## scheelite-type praseodymium arsenate
Boltzmann equation in r2SCAN results
share of the lattice thermal conductivity that is tunnelling between modes at 300 K by the Boltzmann equation in r2SCAN: 2.84 %
ratio of the best direction's lattice thermal conductivity to the worst's at 300 K by the Boltzmann equation in r2SCAN: 1.37
lattice thermal conductivity in its worst direction at 300 K by the Boltzmann equation in r2SCAN: 6.63 W/(m K)
mean width of the phonons, as a share of their frequency, at 300 K by the Boltzmann equation in r2SCAN: 1.19 %
mean lattice thermal conductivity at 300 K by the Boltzmann equation in r2SCAN: 8.28 W/(m K)
mean lattice thermal conductivity in r2SCAN at 300 K in grains of 20 nm: 3.38 W/(m K)

## NdSiBO5 (P31)
Boltzmann equation in r2SCAN results
share of the lattice thermal conductivity that is tunnelling between modes at 300 K by the Boltzmann equation in r2SCAN: 8.13 %
ratio of the best direction's lattice thermal conductivity to the worst's at 300 K by the Boltzmann equation in r2SCAN: 1.62
lattice thermal conductivity in r2SCAN at 300 K in the worst direction: 3.78 W/(m K)
mean width of the phonons, as a share of their frequency, at 300 K by the Boltzmann equation in r2SCAN: 1.52 %
mean lattice thermal conductivity at 300 K by the Boltzmann equation in r2SCAN: 4.56 W/(m K)

## YbPo (Fm-3m)
Boltzmann equation in r2SCAN results
share of the lattice thermal conductivity that is tunnelling between modes at 300 K by the Boltzmann equation in r2SCAN: 0.55 %
mean width of the phonons, as a share of their frequency, at 300 K by the Boltzmann equation in r2SCAN: 0.93 %

## GdBiO3 (gadolinium bismuth oxide) (R-3)
Boltzmann equation in r2SCAN results
share of the lattice thermal conductivity that is tunnelling between modes at 300 K by the Boltzmann equation in r2SCAN: 14.71 %
mean width of the phonons, as a share of their frequency, at 300 K by the Boltzmann equation in r2SCAN: 4.49 %

## Sr6HfSe8 (strontium hafnium selenide) (Fm-3m)
Boltzmann equation in r2SCAN results
share of the lattice thermal conductivity that is tunnelling between modes at 300 K by the Boltzmann equation in r2SCAN: 7.66 %
ratio of the best direction's lattice thermal conductivity to the worst's at 300 K by the Boltzmann equation in r2SCAN: 1.00
lattice thermal conductivity in its worst direction at 300 K by the Boltzmann equation in r2SCAN: 3.34 W/(m K)
mean width of the phonons, as a share of their frequency, at 300 K by the Boltzmann equation in r2SCAN: 1.06 %
mean lattice thermal conductivity at 300 K by the Boltzmann equation in r2SCAN: 3.34 W/(m K)
mean lattice thermal conductivity in r2SCAN at 300 K in grains of 20 nm: 1.61 W/(m K)

## Li2VF6 (lithium vanadium fluoride) (P42/mnm)
Boltzmann equation in r2SCAN results
share of the lattice thermal conductivity that is tunnelling between modes at 300 K by the Boltzmann equation in r2SCAN: 20.23 %
mean width of the phonons, as a share of their frequency, at 300 K by the Boltzmann equation in r2SCAN: 6.54 %

## DyWB4 (dysprosium tungsten boride) (Pbam)
Boltzmann equation in r2SCAN results
share of the lattice thermal conductivity that is tunnelling between modes at 300 K by the Boltzmann equation in r2SCAN: 0.70 %
ratio of the best direction's lattice thermal conductivity to the worst's at 300 K by the Boltzmann equation in r2SCAN: 1.36
lattice thermal conductivity in its worst direction at 300 K by the Boltzmann equation in r2SCAN: 32.86 W/(m K)
mean width of the phonons, as a share of their frequency, at 300 K by the Boltzmann equation in r2SCAN: 0.35 %
mean lattice thermal conductivity in r2SCAN at 300 K: 38.2 W/(m K)